| Compound | Space group | Case | Method | Result |
|---|---|---|---|---|
| BaCuBiAs | P4/nmm | (100) surface, 10.9 Å film | r2SCAN meta-GGA | work function Φ 3.80 eV |
| Bi3InO6 | Cmc21 | (010) surface | r2SCAN meta-GGA | surface energy 0.47 J/m^2 |
| zirconium iron nickel antimonide (Zr$_{2}$FeNiSb$_{2}$) | R3m, No. 160 | evaluated at temperature T = 600 K | r2SCAN meta-GGA | intragranular κ$_{lat}$ along the a axis (grain size 100 nm) 6.0 W/(m·K); κ$_{L}$ along b in a single 100 nm grain 6.0 W/(m·K); c-axis κ$_{ph}$ within one 100 nm crystallite 6.1 W/(m·K) |
| Al4GeO8 | C2/m | at 600 K | r2SCAN meta-GGA | upper cut-off frequency enclosing 50% of the integrated spectral thermal conductivity κ(ω) 136 1/cm; upper cut-off frequency enclosing 90% of the integrated spectral thermal conductivity κ(ω) 368 1/cm |